Computed values

Task: estimate the SevenNet-l3i5 (machine-learned potential) result for HfO<sub>8</sub>Sn<sub>3</sub> in P-42m.
Answer: unit cell volume (12 atoms) 141.3 Å³

Q: What does PBEsol give for Pd4SiGe3 in Pm?
A: The unit-cell volume (8 atoms) is 124.1 Å³.

Task: estimate the HSE12 result for CGe<sub>3</sub>Pb<sub>4</sub> in P-4m2.
Answer: cell volume 222.3 Å³ and number of formula units Z 1

Task: estimate the r²SCAN+rVV10 result for Al<sub>2</sub>N<sub>5</sub>PZn<sub>2</sub> in Cc.
Answer: unit cell volume 412.4 Å³, number of atoms in the cell 40 and volume per atom 10.31 Å³